Computed values

* monoclinic LaAsTe3 (P21/m): PBE cell volume V 312.2 Å³, number of atoms in the cell 10
* RhSn2 (Fm-3m): PET-MAD-S 1.6 (machine-learned potential) cell volume V 253.8 Å³, number of atoms in the cell 12